DFT results

With DFT (r2SCAN), we obtain for tetragonal Ba3Cu2 (P4/mbm, no. 127) a ħω_p (intraband, unscreened) of 2.17 eV, a minimum unscreened ħω_p over polarizations of 2.03 eV, a lowest-energy plasmon of 2.84 eV, a width of the transparent window on the high-energy side of the plasmon of 0.00 eV, a plasmonic FOM (−Re ε/Im ε) at 633 nm of 0.46 and a total solar absorptance of an opaque surface of 41 %.
Calculations on tetragonal CaScMg2 (P4/mmm, no. 123) with DFT (r2SCAN) yield a ħω_p (intraband, unscreened) of 4.34 eV, a minimum unscreened ħω_p over polarizations of 3.75 eV, a lowest-energy plasmon of 10.67 eV, a plasmonic FOM (−Re ε/Im ε) at 633 nm of 0.20, a total solar absorptance of an opaque surface of 39 % and a luminous transmittance T_lum for a 10 nm thin film of 34 %.